Calculated properties

Crystal & Symmetry & Case & Theory & Mean strain normal to the load axis [%] \\
\hline
D019 GaFe$_{3}$ & - & [0001] axis strained uniaxially by -1% & PBEsol & 0.217 \\
Mg$_{2}$HgS$_{2}$Te & No. 156 & [0001] axis strained uniaxially by +1% & r2SCAN & -0.290 \\
Sb$_{2}$Ga$_{2}$SSe$_{5}$ & No. 164 & [11-20] axis strained uniaxially by +0.5% & r²SCAN+D3(BJ) & -0.148 \\
Sn$_{3}$Gd & No. 123 & [110] axis strained uniaxially by -1% & PBEsol & 0.338 \\
Mo$_{3}$Nb$_{5}$ & No. 123 & [001] axis strained uniaxially by -0.8% & r2SCAN & 0.207 \\
Ga$_{2}$ZnMgBa & No. 119 & [110] axis strained uniaxially by -1% & r2SCAN & 0.246 \\
Co5Ga4Al & P4/mmm & +1.5% uniaxial strain along [110] & r2SCAN & -0.380 \\
MnGa2Al6 & P-62m & -2% uniaxial strain along [0001] & r2SCAN & 0.405 \\